Cu2ZnGa2Se3S2 in Cm; PBEsol (remark: doubtful: the gap is so narrow that the bands may be inverted); hole mass (harmonic mean over directions): 0.203 m_e
Ba2CdAl2O6 (barium cadmium aluminum oxide) in C2/m; PBEsol (remark: doubtful); hole mass (harmonic mean over directions): 1.476 m_e
YCuSe2 (yttrium copper selenide) in P2/m; PBEsol; hole mass (harmonic mean over directions): 0.305 m_e; shear modulus (Hill average): 30.95 GPa; Young's modulus (Hill average): 79.59 GPa; Poisson's ratio (Hill average): 0.286; longitudinal speed of sound in a polycrystal: 4.217 km/s; transverse speed of sound in a polycrystal: 2.310 km/s
Rb2InGaAs2O in Cm, external pressure of 1 GPa; PBEsol (remark: doubtful); hole mass (harmonic mean over directions): 0.335 m_e
ScAgSe2 (scandium silver selenide) in P-3m1, (10-10) plane strained biaxially by +2.25%, remaining dimensions unchanged; r2SCAN; hole mass (harmonic mean over directions): 0.321 m_e; energy relative to the unstrained cell: 9.802 meV/atom; mean in-plane stress, positive in tension: 3.132 GPa
Ga7P6Sb in R3m; r2SCAN (remark: doubtful: the gap is so narrow that the bands may be inverted); hole mass (harmonic mean over directions): 0.221 m_e